## TiMoH in No. 8
PBEsol results
cell volume V (6 atoms): 66.32 Å³

## C<sub>6</sub>H<sub>28</sub>N<sub>6</sub>S<sub>6</sub>Pb<sub>2</sub> in No. 2
r2SCAN results
remark: doubtful: the cell isn't fully relaxed
conventional cell volume: 1095 Å³
number of formula units Z: 2
volume per atom: 11.41 Å³